Crystal, Symmetry, Functional, Result
MnLiFr2H6, P-3m1, DFT (r2SCAN), electron density of states mass 1.7 m_e; effective density of conduction states at 300 K 5.6e+19 per cm³; distance to the next conduction band of its spin 0.08 eV; hole density of states mass 25 m_e; effective density of valence states at 300 K 3.1e+21 per cm³; distance to the next valence band of its spin 1.35 eV
BiY3Pb4O14, R-3m, DFT (r2SCAN), electron density of states mass 0.58 m_e; effective density of conduction states at 300 K 1.1e+19 per cm³; distance to the next conduction band 1.88 eV; hole mass 1.7 m_e; hole density of states mass 3.8 m_e; effective density of valence states at 300 K 1.8e+20 per cm³
Ag2BaSiTe2Se2, C2, r2SCAN+rVV10, electron density of states mass 0.43 m_e; effective density of conduction states at 300 K 7.1e+18 per cm³; distance to the next conduction band 1.58 eV; hole mass 0.36 m_e; hole density of states mass 0.38 m_e; effective density of valence states at 300 K 5.8e+18 per cm³
GdTbO2Se, P3m1, DFT (r2SCAN), electron density of states mass 1.4 m_e; effective density of conduction states at 300 K 4e+19 per cm³; distance to the next conduction band of its spin 0.00 eV; hole mass 0.84 m_e; hole density of states mass 2.0 m_e; effective density of valence states at 300 K 7.3e+19 per cm³
CuLa3Se6, P2_1/m, r2SCAN+rVV10, electron density of states mass 1.7 m_e; effective density of conduction states at 300 K 5.4e+19 per cm³; distance to the next conduction band 0.00 eV; hole mass 1.0 m_e; hole density of states mass 1.9 m_e; effective density of valence states at 300 K 6.4e+19 per cm³
Rb4P21I, Cmcm, r2SCAN+rVV10, electron density of states mass 1.2 m_e; effective density of conduction states at 300 K 3.2e+19 per cm³; distance to the next conduction band 0.29 eV; hole mass 2.3 m_e; hole density of states mass 2.5 m_e; effective density of valence states at 300 K 1e+20 per cm³
K3YbB2O6, Pnnm, DFT (r2SCAN), electron density of states mass 10 m_e; effective density of conduction states at 300 K 7.9e+20 per cm³; distance to the next conduction band of its spin 0.00 eV; distance to the conduction bottom of the other spin 3.08 eV; hole mass 5.0 m_e; hole density of states mass 5.9 m_e
Ra3P6O6N8, P-3, DFT (r2SCAN), electron density of states mass 0.47 m_e; effective density of conduction states at 300 K 8.2e+18 per cm³; distance to the next conduction band 0.47 eV; hole mass 1.4 m_e; hole density of states mass 3.2 m_e; effective density of valence states at 300 K 1.4e+20 per cm³
C12H24N3O12Tb, R3, r2SCAN+rVV10, electron density of states mass 11 m_e; effective density of conduction states at 300 K 9.4e+20 per cm³; distance to the next conduction band 0.00 eV; hole mass 18 m_e; hole density of states mass 12 m_e; effective density of valence states at 300 K 1.1e+21 per cm³
GaRbCs2O3, C2/m, DFT (r2SCAN), electron density of states mass 0.38 m_e; effective density of conduction states at 300 K 5.8e+18 per cm³; distance to the next conduction band 1.23 eV; hole mass 18 m_e; hole density of states mass 10 m_e; effective density of valence states at 300 K 7.9e+20 per cm³
HfLiCsS3, Cmcm, DFT (r2SCAN), electron density of states mass 1.7 m_e; effective density of conduction states at 300 K 5.4e+19 per cm³; distance to the next conduction band 0.94 eV; hole mass 0.64 m_e; hole density of states mass 1.2 m_e; effective density of valence states at 300 K 3.1e+19 per cm³
Rb2GeO2S, P-1, DFT (r2SCAN), electron density of states mass 0.42 m_e; effective density of conduction states at 300 K 6.9e+18 per cm³; distance to the next conduction band 1.70 eV; hole mass 8.0 m_e; hole density of states mass 8.7 m_e; effective density of valence states at 300 K 6.4e+20 per cm³
PtC10N2H8Br2Cl2, P-1, r2SCAN+rVV10, electron density of states mass 5.6 m_e; effective density of conduction states at 300 K 3.4e+20 per cm³; distance to the next conduction band 0.32 eV; hole mass 4.5 m_e; hole density of states mass 5.8 m_e; effective density of valence states at 300 K 3.5e+20 per cm³
LaNa3S3, R-3, r2SCAN+rVV10, electron density of states mass 4.6 m_e; effective density of conduction states at 300 K 2.5e+20 per cm³; distance to the next conduction band 0.14 eV; hole mass 1.9 m_e; hole density of states mass 4.2 m_e; effective density of valence states at 300 K 2.2e+20 per cm³
Al2Cs2O3F2, C2/m, DFT (r2SCAN), electron density of states mass 0.43 m_e; effective density of conduction states at 300 K 7e+18 per cm³; distance to the next conduction band 1.13 eV; hole mass 6.1 m_e; hole density of states mass 8.0 m_e; effective density of valence states at 300 K 5.7e+20 per cm³
CaNaBrCl2, P2_1/m, r2SCAN+rVV10, electron density of states mass 0.44 m_e; effective density of conduction states at 300 K 7.4e+18 per cm³; distance to the next conduction band 0.52 eV; hole mass 6.0 m_e; hole density of states mass 7.8 m_e; effective density of valence states at 300 K 5.5e+20 per cm³
PuAc2H8, Immm, DFT (r2SCAN), electron density of states mass 6.1 m_e; effective density of conduction states at 300 K 3.8e+20 per cm³; distance to the next conduction band of its spin 0.01 eV; hole mass 7.1 m_e; hole density of states mass 9.3 m_e; effective density of valence states at 300 K 7.1e+20 per cm³
Au2SrGeSe2S2, C2, r2SCAN+rVV10, electron density of states mass 0.31 m_e; effective density of conduction states at 300 K 4.4e+18 per cm³; distance to the next conduction band 1.46 eV; hole mass 0.55 m_e; hole density of states mass 0.72 m_e; effective density of valence states at 300 K 1.5e+19 per cm³
GaNaBr2, P4/mmm, r2SCAN+rVV10, electron density of states mass 0.53 m_e; effective density of conduction states at 300 K 9.8e+18 per cm³; distance to the next conduction band 0.38 eV; hole mass 0.24 m_e; hole density of states mass 0.37 m_e; effective density of valence states at 300 K 5.7e+18 per cm³
zinc bromide (ZnBr2), I4_1/acd, r2SCAN+rVV10, electron density of states mass 0.33 m_e; effective density of conduction states at 300 K 4.9e+18 per cm³; distance to the next conduction band 0.91 eV; hole mass 3.0 m_e; hole density of states mass 5.3 m_e; effective density of valence states at 300 K 3e+20 per cm³
InTl2KF6, I4/m, DFT (r2SCAN), electron density of states mass 1.0 m_e; effective density of conduction states at 300 K 2.7e+19 per cm³; distance to the next conduction band 0.76 eV; hole mass 2.7 m_e; hole density of states mass 4.6 m_e; effective density of valence states at 300 K 2.5e+20 per cm³
NbYCa2O6, Pc, DFT (r2SCAN), electron density of states mass 5.2 m_e; effective density of conduction states at 300 K 2.9e+20 per cm³; distance to the next conduction band 0.00 eV; hole mass 7.1 m_e; hole density of states mass 9.9 m_e; effective density of valence states at 300 K 7.8e+20 per cm³
AgSb2F11, I4/mcm, DFT (r2SCAN), electron density of states mass 0.59 m_e; effective density of conduction states at 300 K 1.1e+19 per cm³; distance to the next conduction band 1.52 eV; hole mass 13 m_e; hole density of states mass 10 m_e; effective density of valence states at 300 K 8.2e+20 per cm³
AcPm2Rb3Se6, C2/m, r2SCAN+rVV10, electron density of states mass 1.2 m_e; effective density of conduction states at 300 K 3.3e+19 per cm³; distance to the next conduction band 0.40 eV; hole mass 0.95 m_e; hole density of states mass 1.7 m_e; effective density of valence states at 300 K 5.4e+19 per cm³